| Crystal | Symmetry | Method | Result |
|---|---|---|---|
| AlWO4 | C2/m | r2SCAN+rVV10 | unit cell volume (24 atoms) 236.2 Å³ |
| monoclinic Pb3Pt2S4Se | No. 8 | GGA-PBE | unit cell volume 460.4 Å³; number of formula units Z 2 |